r2SCAN+rVV10 predicts that NaTl2BiF6 (space group Fm-3m, no. 225) has a magnetic moment of 0.00 μB/formula unit.
HSE predicts that Ir2Mo3O12 (space group R-3c) has a magnetic moment of 0.00 μB/formula unit.
r²SCAN gives LaMo3N5 (space group Cmcm, no. 63) a magnetic moment of 0.00 μB/formula unit.
r²SCAN predicts that Sr2MnO3 (space group C2/m) (remark: another spin order may be lower) has a magnetic moment of 3.45 μB/formula unit.
GGA-PBE predicts that NiZnSSe (space group Cm) has a magnetic moment of 0.00 μB/formula unit.
r²SCAN predicts that Cs2C3O7 (space group P2_1, no. 4) has a magnetic moment of 0.00 μB/formula unit.
r²SCAN gives CaAl2Se2S2 (space group Fddd, no. 70) a magnetic moment of 0.00 μB/formula unit.
optB86b-vdW predicts that Y2InSn3 (space group Amm2, no. 38) has a magnetic moment of 0.00 μB/formula unit.
r²SCAN predicts that Ca3NCl3 (space group P21/m) has a magnetic moment of 0.00 μB/formula unit.
GGA-PBEsol gives NdIrInAlGa3 (space group Fmmm, no. 69) (remark: not the ground state) a magnetic moment of 3.33 μB/formula unit.
GGA-PBEsol predicts that Sc3Co3Al2Te (space group P4/nmm, no. 129) has a magnetic moment of 0.00 μB/formula unit.
r2SCAN+U predicts that Mg2ScTaO6 (space group R3) has a magnetic moment of 0.00 μB/formula unit.
r²SCAN gives Mn4CuO8 (space group C2/m, no. 12) a magnetic moment of 12.95 μB/formula unit.
r2SCAN+rVV10 gives Ba4BiS2 (space group Cmcm, no. 63) (remark: the magnetic order is undecided) a magnetic moment of 0.99 μB/formula unit.
r²SCAN gives La8IrSn2 (space group C2/m) a magnetic moment of 0.71 μB/formula unit.
r2SCAN+rVV10 predicts that Pb2TiO(SeO3)2ClF (space group P21) has a magnetic moment of 0.00 μB/formula unit.
r2SCAN+rVV10 gives Tl3Ce2MnSe6 (space group C2/m, no. 12) a magnetic moment of 0.00 μB/formula unit.
r²SCAN gives Zr3Mo2Co2Si2 (space group P4/nmm, no. 129) (remark: the magnetic order is undecided) a magnetic moment of 2.40 μB/formula unit.
GGA-PBEsol gives CaMn2Ge2 (space group I4/mmm) (remark: other calculations of this phase find no net moment) a magnetic moment of 4.09 μB/formula unit.
GGA-PBEsol predicts that hexagonal BaVSe3 (space group P6_3/mmc, no. 194) has a magnetic moment of 0.82 μB/formula unit.
r²SCAN predicts that V4Ga2C3 (space group P6_3/mmc, no. 194) has a magnetic moment of 0.00 μB/formula unit.
r2SCAN+rVV10 gives CuAuIn2Te2Se2 (space group C2) a magnetic moment of 0.00 μB/formula unit.
r²SCAN gives La8PtGe5 (space group I-4, no. 82) a magnetic moment of 0.00 μB/formula unit.
r²SCAN gives SrNdON (space group P4/nmm, no. 129) (remark: 4f moments left out) a magnetic moment of 0.00 μB/formula unit.